RuNbO4 (space group Cmmm, no. 65) was studied in DFT (PBE), where its cell volume (Z = 2) equals 137.3 Å³ and its volume per atom equals 11.45 Å³.

LiTaF6 (space group R-3) was studied in DFT (PBE), where its unit-cell volume (hexagonal axes) equals 376.3 Å³ and its number of atoms in the cell equals 24.

Within GFN1-xTB (tight binding), Ga4Al3As6Sb (space group I-4m2, no. 119) is found to have a volume of the unit cell (28 atoms) of 660.0 Å³.

A15 W was studied in DFT (PBE), where its cell volume V equals 131.0 Å³, its number of atoms in the cell equals 8 and its volume per atom equals 16.38 Å³.

monoclinic CoAs2 was studied in r2SCAN meta-GGA, where its unit cell volume equals 184.0 Å³ and its number of atoms in the cell equals 12.

WTiS3Se (space group P3m1, no. 156) was studied in GFN1-xTB (tight binding) (remark: doubtful: it relaxed to a cell whose proportions differ from the given one's by over 8%), where its unit cell volume (Z = 1) equals 102.6 Å³ and its volume per atom equals 17.10 Å³.

Within PET-OMAD-S (machine-learned potential), GaBAs2 (space group R3m) is found to have a conventional cell volume (hexagonal axes) of 215.6 Å³ and a number of formula units Z of 3.

Within r2SCAN+D4, IrTe (space group R-3m, no. 166) is found to have a volume of the conventional unit cell (hexagonal axes) of 268.9 Å³ and a number of atoms in the cell of 12.

Within SevenNet-0 (machine-learned potential), Cu3IrIn8 (space group Pm-3m, no. 221) is found to have a cell volume V of 262.0 Å³ and a number of atoms in the cell of 12.

Ti2MoSn (space group P4/mmm, no. 123) was studied in r2SCAN meta-GGA, where its volume of the conventional unit cell (4 atoms) equals 68.96 Å³.

Within HSE06 hybrid DFT, TaW2 (space group P63/mmc, no. 194) is found to have a unit-cell volume (Z = 4) of 207.3 Å³.

Ti2CuAu (space group P4mm, no. 99) was studied in r2SCAN meta-GGA, where its cell volume (4 atoms) equals 61.84 Å³ and its volume per atom equals 15.46 Å³.